- Ni6InSb in P4/mmm, neutral Ni vacancy (next to 8 Ni and 4 Sb), 32-atom cell: PBEsol+DMFT largest local d moment surviving at long times in the paramagnet 0.166 μB, maximum instantaneous local moment of a d shell 1.004 μB
- CsCl-type iron monosilicide: PBEsol+DMFT largest local d moment surviving at long times in the paramagnet 0.129 μB, maximum instantaneous local moment of a d shell 1.553 μB
- Ti₆Sn₂O in Fm3̄m, No. 225, neutral Sn vacancy (VSn), 36-atom cell: PBEsol+DMFT largest local d moment surviving at long times in the paramagnet 0.271 μB, maximum instantaneous local moment of a d shell 1.686 μB
- Pt₄Ni₃Ga in I4/mmm, No. 139: PBEsol+DMFT largest local d moment surviving at long times in the paramagnet 0.375 μB, maximum instantaneous local moment of a d shell 1.061 μB, m*/m_band 1.754
- Lu₃RuGa₂Zn₃ in P6̄2m, No. 189: PBEsol+DMFT largest local d moment surviving at long times in the paramagnet 0.115 μB, maximum instantaneous local moment of a d shell 1.395 μB, m*/m_band 1.044
- CrRh₂Sn in I4/mmm, No. 139: PBEsol+DMFT largest local d moment surviving at long times in the paramagnet 3.509 μB, maximum instantaneous local moment of a d shell 3.745 μB
- NiCr₂SnO₆ in R3, No. 146, +1.5% biaxial strain in the (11-20) plane: PBEsol+DMFT largest local d moment surviving at long times in the paramagnet 2.939 μB, maximum instantaneous local moment of a d shell 3.072 μB
- Sc₃Ru₂Ni in P4/mmm, No. 123, Fe substitutional on Ni (FeNi), 1 in 4: PBEsol+DMFT largest local d moment surviving at long times in the paramagnet 2.007 μB, maximum instantaneous local moment of a d shell 2.346 μB